Calculated properties

| Crystal | Space group | Theory | Result |
|---|---|---|---|
| Cs2Cu2VTe4 | No. 21 | r²SCAN+rVV10 | sizes of spin moments (with spin-orbit coupling, V) 1.45 μB; net spin moment (with spin-orbit coupling) 1.02 μB per formula unit |
| AgNpH2Cl8 | No. 2 | r²SCAN+rVV10 | sizes of spin moments (with spin-orbit coupling, Np) 2.02 μB |
| Pd5Pt | No. 187 | DFT-r2SCAN | sizes of spin moments (with spin-orbit coupling, Pd) 0.44 μB; sizes of spin moments (with spin-orbit coupling, Pt) 0.35 μB; net spin moment (with spin-orbit coupling) 2.48 μB per formula unit |
| Rb2SrPuBr6 | No. 14 | r²SCAN+U | sizes of spin moments (with spin-orbit coupling, Pu) 5.44 μB; net spin moment (with spin-orbit coupling) 5.87 μB per formula unit |